Simulation summary

Q: What does r2SCAN+rVV10 give for ZnC2O4·4H2O (space group P3121)?
A: The in-plane (ab) electron effective mass is 33 m_0 and the electron effective mass me* along the c direction is 5.7 m_0.

Q: What does r²SCAN give for Cs1 Ge1 N1 O1 (space group Pca21)?
A: The electron effective mass me* along the c direction is 0.27 m_0, the electron effective mass along a is 0.33 m_0 and the electron effective mass along b is 0.52 m_0.

Task: estimate the r²SCAN result for Ag1 Bi1 O1 S1 (space group P4/nmm).
Answer: in-plane (ab) electron effective mass 0.25 m_0 and electron effective mass me* along the c direction 0.43 m_0

Task: estimate the r²SCAN result for Mo2 O9 Pr1 Sb1 (space group C2/c).
Answer: conduction-band effective mass along the [10−1] axis 2.7 m_0, electron effective mass me* at 12° to [101] 3.7 m_0 and electron effective mass along b 4.5 m_0

Q: What does r2SCAN+U give for Co3AsO8 (space group C2/m)?
A: The effective electron mass at 13° to the ab-plane normal is 3.3 m_0, the me* at 13° from a is 4.0 m_0 and the electron effective mass along b is 5.2 m_0.

Task: estimate the r2SCAN+rVV10 result for C9H19O4PSi (space group P21).
Answer: electron effective mass me* along the c direction 3.1 m_0, electron effective mass along b 7.6 m_0 and effective electron mass along a* 23 m_0

Q: What does r²SCAN give for H2 Na2 Te1 (space group C2/c)?
A: The effective electron mass at 2° to the ab-plane normal is 0.31 m_0, the electron effective mass along b is 0.33 m_0 and the me* at 2° from a is 0.49 m_0.

Task: estimate the r2SCAN+U+rVV10 result for Br12 K4 O1 Ti4 (space group C2/m).
Answer: me* at 3° from a 20 m_0 and electron effective mass along b 23 m_0

Task: estimate the r2SCAN+U+rVV10 result for Br6 Li2 Mn1 Sr1 (space group R3).
Answer: in-plane (ab) electron effective mass 11 m_0 and electron effective mass me* along the c direction 21 m_0

Task: estimate the r2SCAN+U+rVV10 result for Br5 Li1 Mn1 Rb2 (space group Cmc21).
Answer: electron effective mass along a 0.46 m_0, electron effective mass along b 0.90 m_0 and electron effective mass me* along the c direction 1.2 m_0

Task: estimate the r²SCAN result for K2 O10 Si3 Sr3 (space group C2/c).
Answer: me* at 2° from a 0.44 m_0, electron effective mass along b 0.45 m_0 and effective electron mass at 2° to the ab-plane normal 0.47 m_0

Q: What does r2SCAN+rVV10 give for Na2 Pa1 S4 Sr1 (space group I-4m2)?
A: The in-plane (ab) electron effective mass is 0.60 m_0 and the electron effective mass me* along the c direction is 2.9 m_0.

Q: What does r2SCAN+U give for Ag2 Co1 F6 Mg1 (space group P21/c)?
A: The electron effective mass along a is 0.47 m_0, the electron effective mass along b is 0.49 m_0 and the effective electron mass along c* is 0.50 m_0.

Q: What does r2SCAN+rVV10 give for Ag1 Br4 Li1 Pb1 (space group Imma)?
A: The electron effective mass along b is 0.31 m_0, the electron effective mass me* along the c direction is 0.74 m_0 and the electron effective mass along a is 0.88 m_0.

Task: estimate the r2SCAN+rVV10 result for C18H22N4O6 (space group P-1).
Answer: me* at 6° from b 1.1 m_0 and electron effective mass m* along a direction tilted 6° from the reciprocal axis a* 7.5 m_0

Q: What does r2SCAN+U give for Ca1 O5 Sn1 V1 (space group C2/c)?
A: The electron effective mass along b is 2.5 m_0 and the electron effective mass along a is 5.5 m_0.